Sc3In2N5 in R-3m
functional: SevenNet-0 (machine-learned potential)
cell volume V (hexagonal axes, 30 atoms): 359.3 Å³

orthorhombic ZnSc2Se4 in Pnma
functional: r2SCAN+rVV10
cell volume V (28 atoms): 657.2 Å³

tetragonal Na2NpF8 in I4/mmm
functional: r2SCAN+U
cell volume V (22 atoms): 314.8 Å³

γ′-trinickel aluminide in Pm-3m
functional: PET-OMat-S (machine-learned potential)
cell volume V (Z = 1): 44.92 Å³
volume per atom: 11.23 Å³

Cs3TbF6 in Fm-3m
functional: DFT (PBEsol)
cell volume V (Z = 4): 973.7 Å³

monoclinic Sr2ScF7 in P21/c
functional: r2SCAN meta-GGA
cell volume V (Z = 4): 544.4 Å³

trigonal Hf4In2CO in P-3m1
functional: PET-OMat-S (machine-learned potential)
cell volume V: 140.1 Å³
number of formula units Z: 1

monoclinic HfZrSi2 in P21/m
functional: r2SCAN meta-GGA
cell volume V: 138.3 Å³
number of atoms in the cell: 8

NaGeP in P63mc
functional: DFT (PBEsol)
cell volume V: 128.3 Å³
number of atoms in the cell: 6
volume per atom: 21.38 Å³

ScHfCu4 in P4/mmm
functional: r2SCAN meta-GGA
cell volume V: 89.04 Å³
number of atoms in the cell: 6

tetragonal Ca2HgNBi in P4/mmm
functional: TM
cell volume V: 110.8 Å³
number of atoms in the cell: 5

W in Im-3m
functional: EAM (force field)
cell volume V: 31.70 Å³
number of atoms in the cell: 2
volume per atom: 15.85 Å³

cubic YbPdAg4 in F-43m
functional: HSE06 hybrid DFT
cell volume V: 474.7 Å³
number of atoms in the cell: 24

orthorhombic Ni2IrZn in Cmmm
functional: r2SCAN meta-GGA
cell volume V: 96.64 Å³
number of formula units Z: 2
volume per atom: 12.08 Å³

hexagonal TaGe in P-6m2
functional: SCAN
cell volume V (2 atoms): 32.80 Å³
volume per atom: 16.40 Å³

triclinic OsCdP8 in P-1
functional: DFT (PBE)
cell volume V: 178.1 Å³
number of formula units Z: 1